DFT results

- Pb4Ga4GeS12 (space group P-42_1c): PBE+D3 formation energy -0.64 eV per atom
- Cs3La3CeS8 (space group R-3m): r2SCAN+rVV10 formation energy -2.15 eV per atom
- CuMnRhO6 (space group P-31c): r2SCAN meta-GGA formation energy -1.03 eV per atom
- Ag3RhHfO5 (space group P-1): r2SCAN+rVV10 formation energy -1.46 eV per atom
- Ti3CS (space group P63mc): r2SCAN meta-GGA formation energy -1.07 eV per atom
- NbCo2Pb (space group Fm-3m): SCAN formation energy 0.16 eV per atom
- Pb2EuAl3O8 (space group Pn-3m): r2SCAN meta-GGA formation energy -2.70 eV per atom
- TiMn4Sn (space group F-43m): r2SCAN meta-GGA formation energy -0.03 eV per atom
- Rb2Ni3S4 (space group Fmmm): r2SCAN meta-GGA formation energy -0.88 eV per atom
- Sc4Ir3 (space group R-3m): r2SCAN+D3(BJ)-ATM (remark: doubtful: it includes the strain energy of another functional's geometry) formation energy -1.02 eV per atom
- Mo2IrNi (space group Cmmm): r2SCAN+rVV10 (remark: doubtful: it includes the strain energy of another functional's geometry) formation energy -0.12 eV per atom
- CaY5Ag4 (space group P4/mmm): r2SCAN meta-GGA formation energy -0.22 eV per atom